Formula  Symmetry  System  Method  Cutoff frequency for 50% of the phonon heat transport [cm-1]  Cutoff frequency for 90% of the phonon heat transport [cm-1]
chalcopyrite GaAlAs2  I-42d  at 600 K  r2SCAN  44  115
LiMnSb  P4/nmm, no. 129  at 300 K  r2SCAN  44  96
K2Na4Be2O5  P42/mnm  at 300 K  r2SCAN  54  188
CsNaS  P4/nmm, no. 129  at 300 K  r²SCAN+rVV10  36  148
γ-manganese dioxide  C2/m, no. 12  at 300 K  r²SCAN+U  124  281
CaO10P2V2  Fdd2, no. 43  at 300 K  r²SCAN+U  76  269
MoSeTe  R3m, no. 160  at 600 K  r²SCAN+rVV10  58  107
La5B4N9  Pbcm  at 300 K  r2SCAN  51  145
Sr4Mn3O10  Cmce  at 300 K  r²SCAN+U  73  420
KPd2O3  R-3m  at 600 K  r2SCAN  71  265
chalcopyrite beryllium silicon nitride  -  at 600 K  r2SCAN  233  530
half-Heusler BiLuNi  -  at 300 K  r2SCAN  59  114
chalcopyrite copper gallium sulfide  -  at 300 K  r2SCAN  40  75
HfZr2Pd4Sb4  I-42m  at 300 K  r2SCAN  41  98
orthorhombic perovskite SRO  -  at 600 K  r2SCAN  74  542
Al5C3N  P63mc  at 300 K  r2SCAN  149  352
As2NiO6  P-31m, no. 162  at 600 K  r²SCAN+U  107  317
CoGaRhO4  P4122  at 600 K  r²SCAN+U  65  124
Ba3CoTa2O9  P-3m1  at 600 K  r²SCAN+U  71  325
Cl6CrNa3  P-31c, no. 163  at 300 K  r²SCAN+U  30  120
NaNdO2  I41/amd  at 600 K  r2SCAN  55  239
SrLaON  R3m  at 300 K  r2SCAN  74  164
matlockite-type strontium fluorochloride  P4/nmm, no. 129  at 300 K  r2SCAN  76  224
ZrSeS2  P21/m  at 600 K  r²SCAN+rVV10  56  152
Ga3O7P  R3m, no. 160  at 300 K  r2SCAN  73  185
IrPSe  Pca21, no. 29  at 300 K  r2SCAN  84  141
AsBrCd3I2  Pm, no. 6  at 300 K  r²SCAN+rVV10  18  91
Mg3MoN4  Pmn21, no. 31  at 300 K  r2SCAN  89  215
O3VZn  Pnma, no. 62  at 300 K  r²SCAN+U  81  265
MgNiO4Si olivine  -  at 600 K  r²SCAN+U  92  245